Y3Ga2 in I4/mcm was studied in r²SCAN, where its first-neighbor distance r(Ga–Ga) equals 2.78 angstrom and its shortest Y–Ga bond length equals 2.91 angstrom. BaTa2As2O11 in R-3m was studied in SevenNet-l3i5 (machine-learned potential), where its bulk modulus B_0 equals 73 GPa. Pd(Ag) in Ag3NSeO3 in R3c was studied in r2SCAN, against HSE06's band edges, where its donor CTL below the CB minimum equals 1.11 eV, its energy separation between the deepest defect level and the nearest band edge equals 0.74 eV and its dopant acceptor ionisation energy from the valence-band edge equals 1.75 eV. Within r²SCAN, ScTaP in Pnma is found to have an avg. on-site spring constant k of Sc of 142 N/m, an avg. on-site spring constant k of Ta of 284 N/m and an avg. on-site spring constant k of P of 181 N/m.